Computed values

Formula  Space group  Functional  Result
KCuF6  C2/m  r²SCAN with spin–orbit coupling  magnitude of the valence-band spin splitting 0.00 meV; linear-in-k valence-band spin-splitting parameter 0.00 eV Å; conduction-band spin splitting 0.00 meV; conduction-band spin-splitting constant α 0.00 eV Å
K3ReH8  I-42m  r²SCAN with spin–orbit coupling  magnitude of the valence-band spin splitting 0.00 meV; conduction-band spin splitting 100 meV; conduction-band spin-splitting constant α 0.44 eV Å
triclinic In4Sn3O12  P-1, No. 2  r²SCAN with spin–orbit coupling  magnitude of the valence-band spin splitting 0.00 meV; linear-in-k valence-band spin-splitting parameter 0.00 eV Å; conduction-band spin splitting 0.00 meV; conduction-band spin-splitting constant α 0.00 eV Å
triclinic C16H17NO5  P-1, No. 2  r²SCAN with spin–orbit coupling  magnitude of the valence-band spin splitting 0.00 meV; linear-in-k valence-band spin-splitting parameter 0.00 eV Å; conduction-band spin splitting 0.00 meV; conduction-band spin-splitting constant α 0.00 eV Å
rhombohedral TlIn4I5  R-3m, No. 166  r²SCAN with spin–orbit coupling  magnitude of the valence-band spin splitting 0.00 meV; linear-in-k valence-band spin-splitting parameter 0.00 eV Å; conduction-band spin splitting 0.00 meV; conduction-band spin-splitting constant α 0.00 eV Å
double perovskite Sr2CaUO6  -  r²SCAN with spin–orbit coupling  magnitude of the valence-band spin splitting 0.00 meV; linear-in-k valence-band spin-splitting parameter 0.00 eV Å; conduction-band spin splitting 0.00 meV; conduction-band spin-splitting constant α 0.00 eV Å
monoclinic CsCuTeBr6  C2, No. 5  r²SCAN with spin–orbit coupling  magnitude of the valence-band spin splitting 24 meV; conduction-band spin splitting 210 meV
orthorhombic SnS  Cmcm, No. 63  r²SCAN with spin–orbit coupling  magnitude of the valence-band spin splitting 0.00 meV; linear-in-k valence-band spin-splitting parameter 0.00 eV Å; conduction-band spin splitting 0.00 meV; conduction-band spin-splitting constant α 0.00 eV Å
monoclinic CeMgCl6  C2/m, No. 12  r²SCAN with spin–orbit coupling  magnitude of the valence-band spin splitting 0.00 meV; linear-in-k valence-band spin-splitting parameter 0.00 eV Å; conduction-band spin splitting 0.00 meV; conduction-band spin-splitting constant α 0.00 eV Å
monoclinic C10H18O7  P21, No. 4  r²SCAN with spin–orbit coupling  magnitude of the valence-band spin splitting 1 meV; conduction-band spin splitting 0.00 meV
BaCN2  R-3m  r²SCAN with spin–orbit coupling  magnitude of the valence-band spin splitting 0.00 meV; linear-in-k valence-band spin-splitting parameter 0.00 eV Å; conduction-band spin splitting 0.00 meV; conduction-band spin-splitting constant α 0.00 eV Å
La5AgS8  I-4  r²SCAN with spin–orbit coupling  magnitude of the valence-band spin splitting 0.00 meV; conduction-band spin splitting 0.00 meV
monoclinic CsAgCdBr4  P21/m, No. 11  r²SCAN with spin–orbit coupling  magnitude of the valence-band spin splitting 0.00 meV; linear-in-k valence-band spin-splitting parameter 0.00 eV Å; conduction-band spin splitting 0.00 meV; conduction-band spin-splitting constant α 0.00 eV Å
monoclinic Na2SbB3O8  P21/c, No. 14  r²SCAN with spin–orbit coupling  magnitude of the valence-band spin splitting 0.00 meV; linear-in-k valence-band spin-splitting parameter 0.00 eV Å; conduction-band spin splitting 0.00 meV; conduction-band spin-splitting constant α 0.00 eV Å
trigonal Rb2Sc4O7  P-31m, No. 162  r²SCAN with spin–orbit coupling  magnitude of the valence-band spin splitting 0.00 meV; linear-in-k valence-band spin-splitting parameter 0.00 eV Å; conduction-band spin splitting 0.00 meV; conduction-band spin-splitting constant α 0.00 eV Å
trigonal KBaLaBr6  P-31c, No. 163  r²SCAN with spin–orbit coupling  magnitude of the valence-band spin splitting 0.00 meV; linear-in-k valence-band spin-splitting parameter 0.00 eV Å; conduction-band spin splitting 0.00 meV; conduction-band spin-splitting constant α 0.00 eV Å